Computed values

Ce$_3$Cr$_2$N$_6$ in #139 by HSE06 → calculated direct band gap 0.33 eV